Calculated properties

Sr0.5Pb0.5Zr0.75Ti0.25O3/PbTi0.5Sn0.5O3 heterojunction, (001) orientation, at the in-plane lattice constant of PbTi0.5Sn0.5O3
functional: a dielectric-dependent hybrid + spin-orbit coupling
hole barrier from the first layer into the second: 0.087 eV
calculated first layer's gap: 3.565 eV
calculated second layer's gap: 3.298 eV

Rb2PbF6 (P-3m1)
functional: r2SCAN meta-GGA
calculated band gap: 4.4 eV

ScTiSbO6 (P-31c, #163), calculated at 600 K
functional: r2SCAN meta-GGA
frequency below which heat is carried in 100 nm grains (50%): 86 cm-1
frequency below which heat is carried in 100 nm grains (90%): 279 cm-1

amorphous Si0.6P0.3Al0.1O2.1
functional: r2SCAN+rVV10
remark: a learned potential made the glass
harmonic heat capacity (100 K): 0.270 J/(g K)
harmonic heat capacity (150 K): 0.418 J/(g K)
harmonic heat capacity (200 K): 0.542 J/(g K)
harmonic heat capacity (250 K): 0.647 J/(g K)
harmonic heat capacity (300 K): 0.735 J/(g K)
harmonic heat capacity (400 K): 0.870 J/(g K)

Y2InGe2 (P4/mbm, #127), (110) slab
functional: r2SCAN meta-GGA
work function: 3.5 eV

Ba2CoPaO6 (Fm-3m, #225)
functional: r2SCAN+U shifted to the HSE06 gap
onset of direct absorption at 10 per μm: 4.56 eV
direct absorption at 589 nm: 0.00 per μm
efficiency of an ideal solar cell 0.5 μm thick by direct absorption: 0.0 %

wilhelmkleinite (ZnFe2(AsO4)2(OH)2), (001) slab, outermost layer O, subsurface half a plane of Fe2O2 and AsO
functional: r2SCAN+U
outer atoms move out from slab middle (O): -0.10 Å

Ru6Al5Si (Cmmm, #65)
functional: r2SCAN meta-GGA
electrons per atom (filled shells, Ru 4d): 7.6
band centre from the Fermi level (filled shells, Ru 4d): -2.26 eV
electrons per atom (filled shells, Al 3p): 2.0
band centre from the Fermi level (filled shells, Al 3p): -3.83 eV
electrons per atom (filled shells, Si 3p): 2.5
band centre from the Fermi level (filled shells, Si 3p): -4.39 eV

AsPO5 (C2/c, #15)
functional: r2SCAN meta-GGA
electron Frohlich coupling: 2.26
electron polaron binding: 195 meV
electron polaron mass: 1.2 m_e
hole Frohlich coupling: 4.76
hole polaron binding: 426 meV
hole polaron mass: 15 m_e

Sr2CuTe2F2 (P-4m2, #115)
functional: r2SCAN meta-GGA
wavelength (dip in reflectance): 720 nm
reflectance (dip in reflectance): 1 %

AlIn3O4 (Amm2)
functional: SG4
electron effective mass: 0.19 m_e

Ba4ZnMo3O12 (Im-3m)
functional: r2SCAN meta-GGA
remark: the magnetic order is undecided
largest atomic moment: 0.48 μB
magnetisation: 0.05 T
size of the spin polarisation at Fermi level: 15 %
lead of parallel spins over the best other order: -14 meV per magnetic atom

K3Ag3Ta2Se8 (C2/c)
functional: r2SCAN+rVV10
elastic constant (C11): 33.9 GPa
elastic constant (C12): 10.4 GPa
elastic constant (C13): 10.5 GPa
elastic constant (C22): 56.2 GPa
elastic constant (C23): 13.4 GPa
elastic constant (C33): 29.5 GPa

In4IBrCl2 (P2/m, #10)
functional: r2SCAN+rVV10
energy above hull: 74 meV/atom
cohesive energy: 2.77 eV/atom
density: 4.92 g/cm³
formation energy with spin-orbit coupling: -0.737 eV/atom

PdAu2Ga3 (Pmc2_1, #26)
functional: r2SCAN meta-GGA
mean Bader charge (Pd): -0.57 e
mean Bader charge (Au): -0.60 e
mean Bader charge (Ga): 0.59 e

SrCu2OSe (Cmcm, #63)
functional: r2SCAN meta-GGA
colour CIELAB (L*): 62
colour CIELAB (a*): -3
colour CIELAB (b*): -1
colour CIELAB (C*): 4

SrBi2SnS6 (R3, #146), Sn-119 Mossbauer data
functional: r2SCAN+rVV10
isomer shift against CaSnO3 or SnO2 (Sn): 1.10 mm/s
quadrupole splitting (Sn): 0.01 mm/s
field gradient Vzz (Sn): -0.149 ×10²¹ V/m²
field gradient's asymmetry (Sn): 0.00

Sr2Zn2O2SeS (P3m1, #156)
functional: r2SCAN meta-GGA
elastic constant (C11): 117 GPa
elastic constant (C12): 52.5 GPa
elastic constant (C13): 43.1 GPa
elastic constant (C33): 91.0 GPa
elastic constant (C44): 33.2 GPa
elastic constant (C14): 1.5 GPa

Sc2GeTe4 (R-3m, #166), temperature: 600, bands: hse06, carriers: holes, doping: 19
functional: r2SCAN's bands fitted to HSE06's (with spin-orbit coupling)
band gap of the bands used, in HSE06 with spin-orbit coupling: 1.10 eV

Ca5Bi3H (P63/mcm)
functional: r2SCAN+rVV10 shifted to the HSE06 gap
refractive index at 589 nm (across c): 4.27
refractive index at 589 nm (along c): 4.21

Ba3Pu2MoO9 (P2/m, #10)
functional: r2SCAN meta-GGA
volume: 16 Å³/atom

Ca2HfVO6 (P2_1/c, #14)
functional: r2SCAN+U
nearest neighbours (V–O): 1.90 Å
nearest neighbours (Hf–O): 2.05 Å
nearest neighbours (Ca–O): 2.33 Å

CsRb2Al3F12 (R-3m, #166)
functional: r2SCAN meta-GGA
formation energy: -3.6 eV/atom

Rb2PdI2Br4 (I4/mmm, #139)
functional: r2SCAN + spin-orbit coupling
remark: The undoped crystal's own electrons and holes change the coefficient by 10 μV/K or more up to 10¹⁸ per cm³ at 300 K, up to 10¹⁹ at 600 K and up to 10²⁰ at 900 K, and the second set's often at heavier doping and lower temperature too. Those values, of which some even have their sign reversed, hang on the gap, and on giving electrons and holes the same relaxation time. r2SCAN usually makes a gap too narrow. HSE06 gives these bands a gap of 0.85 eV
undoped carriers of each sign (300 K): 5e+16 per cm³
undoped carriers of each sign (600 K): 3e+18 per cm³
undoped carriers of each sign (900 K): 1.7e+19 per cm³

ZrSnO4 (Cmmm, #65)
functional: r2SCAN, harmonic
top of the phonon spectrum by r2SCAN: 770 cm⁻¹
lowest phonon among the waves that double the cell (negative if imaginary) by r2SCAN: 69 cm⁻¹
ratio of the lowest phonon gap's upper edge to its lower (1 if there is no gap) by r2SCAN: 1
harmonic heat capacity per volume at 298 K by r2SCAN: 2.507 MJ/(m³·K)

LaCo2Sb2 (P4/nmm, #129)
functional: r2SCAN meta-GGA
interband ε2 (0.5 eV): 42
interband ε2 (0.75 eV): 28
interband ε2 (1 eV): 22
interband ε2 (1.25 eV): 16
interband ε2 (1.5 eV): 17
interband ε2 (2 eV): 13

SnTaNbO6 (Cm, #8), ε_biax = +1% in the (001) plane, all other strains zero
functional: SevenNet-l3i5 (machine-learned potential)
remark: without LO-TO splitting
highest zone-center phonon: 801 cm-1

K3NaMgCl6 (R-3c)
functional: r2SCAN+rVV10
electron mass (in the ab plane): 0.44 m_e
electron mass (along c): 0.42 m_e

BaZr2O5 (C2/m, #12)
functional: r2SCAN shifted to the HSE06 gap
onset of direct absorption at 1 per μm: 5.40 eV
calculated onset above band gap: 0.75 eV
onset of direct absorption at 10 per μm: 6.02 eV
direct absorption at 589 nm: 0.00 per μm
efficiency of an ideal solar cell 0.5 μm thick by direct absorption: 0.0 %

LiAgHgI4 (I-4, #82)
functional: r2SCAN+rVV10 shifted to the HSE06 gap
calculated onset above band gap: 0.03 eV
onset of direct absorption at 10 per μm: 3.20 eV
direct absorption at 589 nm: 0.00 per μm
efficiency of an ideal solar cell 0.5 μm thick by direct absorption: 9.3 %

GeO2 (Pbca)
functional: HSEsol
formation energy: -1.8 eV/atom
observed: GeO2 (phase not stated): formation enthalpy -580 kJ/mol (298 K)

C7H6FN3O4S2 (P1, #1), ε_biax = +2.4% in the (001) plane, all other strains zero
functional: HSE06+D3
remark: doubtful
electron effective mass: 7.19 m_e